Crystal, Space group, Functional, Result
RhNi2Si3, P4/mmm, MACE-MPA-0 (machine-learned potential), unit cell volume 70.59 Å³; number of atoms in the cell 6
Ba₂Mg₃H₁₀, "C2/m, no. 12", r2SCAN+rVV10, unit cell volume (Z = 4) 751.2 Å³; volume per atom 12.52 Å³
RbTiO(PO₄) (RTP), "Pna2₁, no. 33", r2SCANh, unit cell volume (Z = 8) 886.4 Å³
beta′-molybdic anhydride, -, PET-MAD-S 1.6 (machine-learned potential), unit cell volume 429.0 Å³; number of atoms in the cell 32